BaLaBi2S6 (P21/c)
functional: r2SCAN+rVV10
calculated direct gap E_g^dir: 1.56 eV
calculated electronic band gap E_g with SOC included: 0.61 eV

reidite (ZrSiO4) (I41/a), Al on Zr's site
functional: r2SCAN with HSE06 band edges
remark: further charges may be stable
emission FWHM at 300 K for electron capture in charge state 0: 0.72 eV

Sr3ZnPdO6 (R-3c)
functional: DFT-r2SCAN
m_e* (∥ ab): 7.5 m_e
electron effective mass along c: 7.9 m_e

Sr2PdCu2 (C2/m)
functional: DFT-r2SCAN
unscreened intraband plasma energy: 3.40 eV
lowest bare plasma energy over all polarisations: 2.96 eV
lowest plasmon excitation energy: 6.90 eV
negative of the ratio of the real to the imaginary part of the permittivity at 633 nm: 0.19
solar absorptance at zero transmittance: 45 %
visible transmittance T_vis at a film thickness of 10 nm: 40 %

Tl2ZnSiTe4 (I-42m), temperature: 900, bands: hse06, carriers: holes, doping: 19
functional: AMSET without the carriers' screening of phonons (r2SCAN's bands fitted to HSE06's, with spin-orbit coupling)
AMSET hole drift mobility at T = 900 K: 3 cm²/(V s)
AMSET-calculated p-type mobility at 900 K along the axis with the second-highest mobility: 3 cm²/(V s)
Fröhlich scattering fraction for holes in the impurity-free crystal at 900 K: 96 %
intrinsic hole–polar-phonon scattering rate at 900 K: 563.9 per ps
μ_h (p = 10¹⁹ cm⁻³, 900 K, AMSET): 3 cm²/(V s)
AMSET electrical conductivity at 900 K for a hole concentration of 10¹⁹ cm⁻³: 5 S/cm

AgInHfS4 (Imma)
functional: HSE06+SOC
intrinsic Seebeck coefficient at 900 K: -386 μV K⁻¹

K2PdF6 (P-3m1), Ag on the Pd site (Ag(Pd)), 1 in 6
functional: DFT-PBEsol
cell spin magnetic moment: 1 μB
maximum atom-resolved spin moment: 0.420 μB

Sr2Si5N8 (Pmn21)
functional: DFT-r2SCAN
vib. free energy (50 K): 98 meV atom⁻¹
vib. free energy (100 K): 97 meV atom⁻¹
vib. free energy (200 K): 90 meV atom⁻¹
vib. free energy (298 K): 79 meV atom⁻¹
vib. free energy (600 K): 13 meV atom⁻¹
vib. free energy (1000 K): -124 meV atom⁻¹

YPt2Si2 (I4/mmm)
functional: DFT-PBEsol
volume: 17 Å³/atom

MgAl2Se4 (R-3m), holes
functional: r2SCAN+SOC
largest ratio of power factor to scattering time at 300 K with a thermopower of at least 100 μV/K in magnitude: 3.2 ×10¹⁰ W/(m K² s)

Pt5ZnAs (P4/mmm), (001) surface, ending in half a plane of As over 2 Pt
functional: DFT-r2SCAN
outward displacement of the outermost As atoms relative to the slab centre: -0.24 angstrom

low-temperature GeS2 (Fdd2), S vacancy defect (Vac(S)), site 16b at 0.06 0.37 0.82
functional: r2SCAN+rVV10 with HSE06 band edges
(2+/0) CTL above the VBM: 0.89 eV
(2+/0) CTL below the CBM: 2.63 eV
(0/-) CTL above the VBM: 2.42 eV
(0/-) CTL below the CBM: 1.10 eV
(-/2-) CTL above the VBM: 2.79 eV
(-/2-) CTL below the CBM: 0.74 eV

C22H32NiO4P2S4 (P-1)
functional: r2SCAN+rVV10 shifted to the HSE06 gap
real part of the refractive index at 589 nm with the electric field 20° off the a axis: 1.69
n (λ = 589 nm, E at 57° to c): 1.80
refractive index at 589 nm in a direction 25° from the b axis: 1.85

Y4SnTe4 (C2/m)
functional: DFT-PBEsol
volume: 31 Å³/atom

monoclinic BiO2(100) on top of hexagonal WSe2(0001)
functional: r2SCAN+rVV10
ideal work of separation: 0.261 J/m²
smallest cross-interface atomic separation: 3.42 angstrom
dipole potential step across the interface: 0.0400 eV

AlB2-type ZrB2
functional: DFT-r2SCAN
u_rms of Zr along c at 298 K: 0.045 angstrom
√⟨u_⊥c²⟩ of Zr at 298 K: 0.043 angstrom
u_rms of B along c at 298 K: 0.062 angstrom
√⟨u_⊥c²⟩ of B at 298 K: 0.056 angstrom

NaSc2PaS6 (R3)
functional: DFT-r2SCAN
CBM effective mass: 10.00 m_e

Pb(HF2)2 (Fddd)
functional: r2SCAN shifted to the HSE06 gap+SOC
refractive index n (λ → ∞): 1.59
ion-clamped dielectric constant: 2.54
n(589 nm): 1.62
birefringence in the long-wavelength limit: 0.046
589 nm birefringence: 0.046
Abbe value: 41

BaAgAuS2 (Cmme)
functional: DFT-r2SCAN
rms displacement u_rms of Au along [100] at T = 298 K: 0.125 angstrom
rms displacement u_rms of Au along [010] at T = 298 K: 0.109 angstrom
u_rms of Au along c at 298 K: 0.154 angstrom
rms displacement u_rms of S along [100] at T = 298 K: 0.133 angstrom
rms displacement u_rms of S along [010] at T = 298 K: 0.129 angstrom
u_rms of S along c at 298 K: 0.117 angstrom

Pd2Ni4ZnCd5 (I4/mmm), at 6 GPa
functional: r2SCAN-L
volume: 15 Å³/atom

delta-UO3, element: O, face: (1 1 0)
functional: DFT-r2SCAN
formation energy of a surface O vacancy: 2.18 eV

KNaTe (Pnma), I on Te's site, in the growth that favours it most
functional: r2SCAN+rVV10 with HSE06 band edges
remark: further charges may be stable
defect formation energy at the valence band maximum (q = +1): -1.77 eV
defect formation energy at the valence band maximum (q = 0): 1.06 eV

Fe3Ni2 (Pmna)
functional: DFT-r2SCAN
μ_0M_s: 2.00 T
spin polarization at E_F: -57 %
measured: Fe0.6Ni0.4 (alloy, L1_0, P4/mmm): saturation magnetisation 1.847 T (film, partially ordered, alternate monolayer deposition)

Y2TiRh4Ge3 (P-4m2)
functional: DFT-r2SCAN
L* (CIELAB colour): 76
a* value: 1
yellowness (b*): 0.00
CIELAB chroma: 1

ordered Ga2Se1.5S0.5Te (Cm)
functional: DFT-PBEsol
average high-frequency dielectric constant: 7.259
directionally averaged long-wavelength refractive index: 2.694

wurtzite AlN (P63mc), Ge on Al's site next to Sc on Al's site
functional: DFT-r2SCAN
(+/-) CTL above the VBM: 4.00 eV

C3H8O6P2Zn (P21/c)
functional: r2SCAN+rVV10
K/μ: 2.01
longitudinal sound velocity: 4.42 km s⁻¹
shear sound velocity: 2.42 km s⁻¹
mean sound speed: 2.70 km s⁻¹
Debye temperature: 379 K
minimum lattice thermal conductivity κ_min: 1.1 W/mK

CrF2 (P21/c), neutral F vacancy defect (Vac(F)), F-rich
functional: r2SCAN+U
change in net magnetic moment: 1 μB

YMgNi2Ga2 (P-3m1)
functional: DFT-r2SCAN
Re ε_r at 633 nm wavelength: -7.8
ε_2 at 633 nm: 13

PbMnSn2Cl8 (P-1)
functional: r2SCAN+U+rVV10
unsigned on-site spin magnetic moment (Mn, w/ SOC): 4.49 μB

Zn3Ga2Cr12S24 (I-4m2), at 300 K
functional: DFT-r2SCAN
median mean free path of heat-carrying phonons: 240 nm
median v_g (heat carriers): 3.3 km s⁻¹
median heat-carrier lifetime: 52 ps

LaCu2Al4Si (P4/nmm)
functional: DFT-r2SCAN
elastic constant C11: 177 GPa
elastic constant C12: 50.6 GPa
elastic constant C13: 61.4 GPa
elastic constant C33: 200 GPa
elastic constant C44: 80.9 GPa
elastic constant C66: 77.2 GPa